First-principles data

r²SCAN predicts that Sr3ScIrO6 (space group R-3c) has a phonon cutoff frequency of 638 cm^-1, a highest LO phonon frequency at Γ of 638 cm^-1, a first moment of the normalized phonon density of states of 303 cm^-1, a Debye temperature Θ_D based on the mean phonon frequency ⟨ω⟩ of 582 K, a width of the widest forbidden frequency range between phonon bands of 0 cm^-1 and a vibrational zero-point energy of 56.4 meV atom⁻¹.